1. NpHBr6 [C2/m, no. 12]: r2SCAN+rVV10 unit-cell volume (16 atoms) 494.1 Å³
2. CuYO2 [Pnnm, no. 58]: r2SCAN+U volume of the unit cell (8 atoms) 106.2 Å³
3. ZnAg2Br4 [I-4, no. 82]: DFT (r2SCAN) unit cell volume 412.1 Å³, number of formula units Z 2
4. ZrHCl [R-3m, no. 166]: DFT (r2SCAN) unit cell volume (hexagonal axes, Z = 6) 283.1 Å³
5. Hf6Mn3NiIr2 [Immm]: MACE-MPA-0 (machine-learned potential) unit cell volume (Z = 2) 394.9 Å³, volume per atom 16.45 Å³
6. TiAl4GeO10 [Amm2, no. 38]: DFT (r2SCAN) cell volume (32 atoms) 320.0 Å³
7. GaSc3S2 [Immm, no. 71]: DFT (r2SCAN) unit cell volume 225.0 Å³, number of formula units Z 2, volume per atom 18.75 Å³
8. Zn2SrBaGe2 [P-3m1, no. 164]: DFT (PBEsol) conventional cell volume 150.9 Å³, number of atoms in the cell 6